{"compound": "BiSbTe3", "space_group": "Cm", "method": "DFT-LDA", "unit cell volume [Å³]": 636.1, "number of formula units Z": 4, "volume per atom [Å³]": 31.80}
{"compound": "rutile IrO2", "method": "LAK", "unit cell volume (6 atoms) [Å³]": 66.31}
{"compound": "hexagonal close-packed Re", "method": "DFT (PBE)", "unit cell volume [Å³]": 29.90, "number of atoms in the cell": 2}
{"compound": "Cu2SeS", "space_group": "P-4m2", "method": "r2SCAN+rVV10", "unit cell volume [Å³]": 73.48, "number of atoms in the cell": 4}
{"compound": "KYMnSe3", "space_group": "Cmcm", "method": "r2SCAN+rVV10", "unit cell volume [Å³]": 655.0, "number of atoms in the cell": 24}
{"compound": "KCu4As2", "space_group": "R-3m", "method": "DFT (PBEsol)", "unit cell volume (hexagonal axes, 21 atoms) [Å³]": 366.9, "volume per atom [Å³]": 17.47}
{"compound": "Co2NiCu3", "space_group": "P3m1, no. 156", "method": "EAM (force field)", "unit cell volume (Z = 1) [Å³]": 69.04}
{"compound": "K2GdF5", "space_group": "I4mm", "method": "r2SCAN+rVV10", "unit cell volume [Å³]": 447.0, "number of atoms in the cell": 16, "volume per atom [Å³]": 27.94}
{"compound": "cubic perovskite SrRuO3", "method": "DFT (PBE)", "remark": "not the ground state", "unit cell volume [Å³]": 62.67, "number of atoms in the cell": 5}
{"compound": "La3In2", "space_group": "Immm, no. 71", "method": "PET-OMAD-S (machine-learned potential)", "unit cell volume [Å³]": 301.9, "number of formula units Z": 2}
{"compound": "Heusler Co2MnTi", "space_group": "Fm-3m", "method": "r2SCAN meta-GGA", "remark": "doubtful", "unit cell volume [Å³]": 200.1, "number of formula units Z": 4, "volume per atom [Å³]": 12.51}
{"compound": "KH2N", "space_group": "P2_1/m, no. 11", "method": "DFT (PBEsol)", "unit cell volume (Z = 2) [Å³]": 102.8}